Computed values

AlGeP in P3m1, No. 156, T/K = 600 by r2SCAN meta-GGA => lattice thermal conductivity (kL) 21 W/(m K), κ_lat without phonon-isotope scattering 22 W/(m K), lattice contribution to the thermal conductivity with 100 nm grains 11 W/(m K), lattice thermal diffusivity 11 mm²/s, ρc_v 1.86 MJ/(m³ K), heat-capacity-weighted anharmonic linewidth (% of frequency) 0.85
Sc4SeS5 in C2/m, at 600 K by r2SCAN meta-GGA => lattice thermal conductivity (kL) 2.6 W/(m K), κ_lat without phonon-isotope scattering 2.6 W/(m K), lattice contribution to the thermal conductivity with 100 nm grains 2.1 W/(m K), lattice thermal diffusivity 1.4 mm²/s, ρc_v 1.82 MJ/(m³ K), heat-capacity-weighted anharmonic linewidth (% of frequency) 3.3